Hartree-Fock gives In$_{2}$Ga$_{2}$AsSb$_{3}$ (space group P3m1) a cell volume (8 atoms) of 252.5 Å³ and a volume per atom of 31.56 Å³.

DFT-HSE06 predicts that cubic lanthanum(III) oxide has a cell volume (80 atoms) of 1461 Å³.

DFT-r2SCAN gives La16Si11Sb (space group P-4) a cell volume of 824.9 Å³ and a number of formula units Z of 1.

r²SCAN+D3(BJ) gives AsSeCl (space group P2$_{1}$/m) a cell volume (Z = 2) of 147.0 Å³.

DFT-r2SCAN predicts that Ti$_{6}$Sn$_{2}$C (space group P$\bar{3}$m1) has a cell volume of 148.3 Å³ and a number of formula units Z of 1.

r²SCAN+rVV10 predicts that potassium hydride (space group Fm$\bar{3}$m) has a cell volume of 177.4 Å³ and a number of formula units Z of 4.

DFT-PBEsol predicts that TiCrN$_{2}$ (space group P4/mmm) has a cell volume of 35.70 Å³ and a number of formula units Z of 1.

DFT-PBEsol predicts that Ru$_{2}$PdAl$_{3}$ (space group Cmmm) has a cell volume (12 atoms) of 160.2 Å³ and a volume per atom of 13.35 Å³.